DFT results

Calculations on wurtzite beryllium monoxide (BeO) [P6<sub>3</sub>mc] with r2SCAN, harmonic, at constant volume yield an isochoric heat capacity at 298 K from r2SCAN harmonic lattice dynamics of 25.0 J/(mol K). Measurements on it find a heat capacity of 25.52 J/(mol K) (298 K).
Calculations on InO [I4/mmm] with r2SCAN+rVV10, harmonic, at constant volume yield an isochoric heat capacity at 298 K from r2SCAN harmonic lattice dynamics of 41.4 J/(mol K).